Calculated properties

r2SCAN meta-GGA gives the (010) surface of BaZr2F10 (C2/c) (ending in 2 F over BaF2, from the bulk band edges) a surface electron affinity of 2.41 eV.
r2SCAN meta-GGA gives NbPd2 (I4/mmm) a unscreened plasma energy of free electrons of 4.32 eV, a least unscreened plasma energy over polarisations of 4.20 eV, a lowest plasmon of 10.20 eV, a sunlight absorbed by an opaque piece of 48 %, a daylight through a 10 nm film of 19 % and a width of hyperbolic range of 0.00 eV.